Simulation summary

Within r²SCAN, hexagonal Rb<sub>3</sub>TcF<sub>8</sub> in P6<sub>3</sub>mc is found to have an energy above hull of 1 meV/atom, a cohesive energy of 4.04 eV/atom and a density of 4.07 g/cm³.
triclinic C<sub>14</sub>H<sub>14</sub>CuN<sub>4</sub>O<sub>8</sub> in P-1 was studied in r2SCAN+rVV10, where its energy above hull equals 216 meV/atom, its cohesive energy equals 4.98 eV/atom and its density equals 1.99 g/cm³.
C18H17NO4 in P21 was studied in r2SCAN+rVV10, where its energy above hull equals 203 meV/atom, its cohesive energy equals 5.07 eV/atom and its density equals 1.42 g/cm³.
Within r2SCAN+U+rVV10, monoclinic RbMoCl<sub>6</sub> in C2/c is found to have an energy above hull of 2 meV/atom and a density of 3.15 g/cm³.
Within r2SCAN+rVV10, monoclinic Ac<sub>2</sub>SnBr<sub>8</sub> in C2/m is found to have an energy above hull of 60 meV/atom, a cohesive energy of 4.00 eV/atom, a density of 5.40 g/cm³ and a formation energy with spin-orbit coupling of -1.899 eV/atom.
Within r2SCAN+rVV10, Na4Ge2Te5 in P-1 is found to have an energy above hull of 0.0 meV/atom, a cohesive energy of 2.99 eV/atom, a density of 4.33 g/cm³ and a formation energy with spin-orbit coupling of -0.698 eV/atom.
trigonal Li<sub>3</sub>ScP<sub>2</sub> in P-3m1 was studied in r²SCAN, where its energy above hull equals 29 meV/atom, its cohesive energy equals 3.66 eV/atom and its density equals 2.42 g/cm³.
tetragonal Ba<sub>2</sub>ScMoO<sub>6</sub> in I4/mmm was studied in r2SCAN+U, where its energy above hull equals 0.0 meV/atom and its density equals 6.16 g/cm³.